{"compound": "LaO3Y", "space_group": "#187", "method": "r2SCAN+D3(BJ)", "unit cell volume [Å³]": 102.7, "number of formula units Z": 1}